CoRh$_5$Ir$_6$ (#71) / DFT (r2SCAN) / plasma energy ħω_p 4.77 eV / √⟨v_F²⟩ 3.27 ×10⁵ m/s / resistivity–mean free path product (ρλ) 7.85 ×10⁻¹⁶ Ω m² / minimum plasma frequency 4.38 eV / largest principal plasma frequency 5.00 eV / ρ$_{0λ}$ along the best axis 7.25 ×10⁻¹⁶ Ω m²
Sc$_2$NbRu$_3$ (#65) / DFT (r2SCAN) / modulus of the niobium nuclear quadrupole coupling e²Qq/h 19.0 MHz / Nb NQR frequency ν$_{NQR}$ (highest line) 3.14 MHz
K$_3$Sc$_2$PaTe$_6$ (#12) / r2SCAN+rVV10 / electric field gradient V$_{zz}$ at Sc -0.39 ×10²¹ V/m² / electric field gradient asymmetry η at the scandium nucleus 0.22 / modulus of the scandium nuclear quadrupole coupling e²Qq/h 2.07 MHz / Sc NQR frequency ν$_{NQR}$ (highest line) 0.440 MHz
AlPSe$_2$S$_2$ (#1) / r2SCAN+rVV10 / electron DOS mass m$_{de}$ 0.73 mₑ / effective density of states for electrons at T = 300 K 1.6e+19 cm^-3 / energy difference between the first and second conduction bands 1.35 eV / hole effective mass m$_h$* 1.1 mₑ / hole DOS mass m$_{dh}$ 1.5 mₑ / N$_v$ at 300 K 4.6e+19 cm^-3